## Mn3P (I4mm)
DFT-r2SCAN results
net magnetization: 0.0 Bohr magnetons per atom

## a-Co19Fe20Ni46Ta15
DFT-r2SCAN results
remark: a learned potential made the glass
volumetric mass density: 10.562 g/cm3
formation energy: 0.002 eV per atom

## orthorhombic BaPdS2 (110) covered by cubic CdSe (110), coincidence cell 2
r2SCAN+rVV10 results
work of separation: 0.543 J m⁻²
smallest cross-interface atomic separation: 2.62 Å
interface dipole potential: 1.78 eV

## CaTa6C3S6 (C2/m)
DFT-r2SCAN results
single-crystal elastic constant C44: 37.1 GPa
single-crystal elastic constant C55: 36.8 GPa
single-crystal elastic constant C66: 93.0 GPa
single-crystal elastic constant C15: -1.1 GPa
single-crystal elastic constant C25: 1.8 GPa
single-crystal elastic constant C35: 0.3 GPa

## BaInAlF6 (P3m1)
DFT-HSE06 results
electronic contribution to the dielectric constant: 2.75
optical refractive index: 1.66
birefringence Δn: 0.041
sub-gap reflectivity R: 0.061
electronic polarizability α_e: 11.5 Å³ per formula unit

## Cs2Rb2RuO4 (C2/m)
DFT-r2SCAN results
m_h* along a: 11 m0
hole effective mass along b: 22 m0

## (110) ordered Mg0.25Hg0.5Cd0.25Te surface (I-42m)
r2SCAN+rVV10 results
E_surf: 0.3 J m⁻²

## LiCm(CN2)2 (P21/m)
DFT-r2SCAN results
formation energy: -0.8 eV per atom

## Sr2Ag4Zn5 (Fmmm)
DFT-r2SCAN results
4d-projected electron count per Ag site in the occupied bands: 9.9
barycentre of the filled part of the Ag 4d band referenced to the Fermi energy: -5.21 eV
3d-projected electron count per Zn site in the occupied bands: 10
barycentre of the filled part of the Zn 3d band referenced to the Fermi energy: -7.53 eV

## Cu2GaBSe4 (I-4), electrons
r2SCAN with spin–orbit coupling results
thermopower at 900 K for a doping level of 1e+18 cm⁻³: -460 μV K⁻¹
thermopower at 900 K for a doping level of 1e+19 cm⁻³: -279 μV K⁻¹
thermopower at 900 K for a doping level of 1e+20 cm⁻³: -162 μV K⁻¹

## Na2UTi2Te6 (C2/m)
r2SCAN+rVV10 results
calculated SOC-corrected band gap: 0.00 eV

## α-magnesium bismuthide (P-3m1), H at an interstitial site (H_i)
DFT-HSE06 results
remark: further charges may be stable
ε(+/−) − E_v: 0.00 eV
E_c − ε(+/−): 0.24 eV